Computed values

Q: What does r²SCAN+U give for trigonal RbTlPuF6 (space group P-31c)?
A: The net magnetic moment μ is 0.44 μ_B/atom.